Au3SnP7 [P2_1/m], temp. 300 K; r²SCAN; lattice heat conductivity 1.6 W/m-K; isotopically pure lattice thermal conductivity 1.6 W/m-K; κL at 100 nm grain size 1.0 W/m-K; lattice thermal diffusivity (D_lat) 0.83 mm²/s; constant-volume volumetric heat capacity ρc_v 1.87 MJ/(m³ K); heat-capacity-weighted mean anharmonic linewidth relative to frequency (%) 2.2
PbMg7Ga16Te16Se16 [C2]; HSEsol; calculated band gap in the presence of spin-orbit coupling 2.10 eV; density 4.99 g/cm3; formation energy with respect to competing phases 42 meV atom⁻¹